Zn3AsP (P21/m)
functional: r2SCAN shifted to the HSE06 gap
refractive index (589 nm, 16° from c): 3.73
refractive index at 589 nm for light polarized at 18° to a: 4.11
index of refraction for b-polarized light (589 nm): 4.54

Sn2BaF6 (C2/c, monoclinic)
functional: r2SCAN shifted to the HSE06 gap
refractive index along the a axis at 589 nm: 1.78
index of refraction for b-polarized light (589 nm): 1.80
refractive index at 589 nm normal to the ab plane: 1.95

K3CsSb2O5 (Cm, monoclinic)
functional: r2SCAN shifted to the HSE06 gap
refractive index at 589 nm for light polarized at 15° to a: 1.78
index of refraction for b-polarized light (589 nm): 1.86
refractive index (589 nm, 24° from c): 1.86

BaLaON (R3m)
functional: r2SCAN shifted to the HSE06 gap
refractive index at 589 nm (E ⊥ c): 2.69
nc(589 nm): 2.49